Compound & Symmetry & System & Theory & Remark & Result & experiment \\
\hline
Pd7Cu5 & C2/m & (1 0 0) surface plane, 10.8 Å thick & MEAM (force field) & - & surface energy σ 1.6 J/m^2 & - \\
Mg4PtAu2 & R-3m & - & r²SCAN & - & atomic volume 18 Å³/atom & - \\
Y2Au4In3 & P-3m1 & - & r²SCAN & - & ρλ along the worst axis 17.6 ×10⁻¹⁶ Ω m² & - \\
InSi23 & Pm-3n & - & r²SCAN & - & second-order elastic constant C11 145 GPa; second-order elastic constant C12 51.4 GPa; second-order elastic constant C44 56.1 GPa & - \\
Sr2CeNpP4 & P2/m & - & r2SCAN+rVV10 & - & atomic volume 26 Å³/atom & - \\
I41/amd Sn(100) on P63mc InN(11-20) & - & - & r2SCAN+rVV10 with HSE06 band edges & this method failed a lab check: a barrier's change between two metals on one substrate & n-type Schottky barrier -0.72 eV; p-type Schottky barrier 1.40 eV & - \\
rhombohedral RbNdO2 (10-14)/cubic SrTiO3 (110) interface & - & - & r2SCAN+rVV10 & - & W_sep 0.627 J/m^2; minimum interfacial distance 2.47 Å; interfacial dipole -1.54 eV & - \\
cubic cesium perchlorate & F-43m & - & r²SCAN & - & band gap pressure coefficient 154 meV/GPa; calculated band gap volume deformation potential -2.11 eV; calculated dE_g^dir/d ln V -2.12 eV; bulk modulus of elasticity 13.6 GPa & CsClO4 (Pnma): bulk modulus 15 GPa \\
Ba2LaCr2TaO8 & P4/mmm & - & r2SCAN+U & - & energy above the hull (EAH) 34 meV atom⁻¹; ρ 7.17 g/cm³; spin-orbit-corrected formation energy per atom -3.064 eV per atom & - \\
NiAl2O4 & Imma & - & r2SCAN+U & - & ρ 4.43 g/cm³; decomposition energy ΔEd (compound minus competing phases) 61 meV atom⁻¹ & NiAl2O4 (Fd-3m): density 4.45 g/cm³ (293 K) \\
Ir4Sb4TeS3 & R3 & - & GGA-PBEsol & - & harmonic average of the effective mass of holes over crystal directions 0.414 mₑ; excess enthalpy over a mechanical mixture of P213 IrSbTe and P213 IrSbS 53.84 meV atom⁻¹ & - \\
Rb2Cd2PdBr8 & C2/m & - & r2SCAN+rVV10 & - & NN Pd–Br separation 2.45 Å; NN Cd–Br separation 2.57 Å; NN Rb–Br separation 3.36 Å & - \\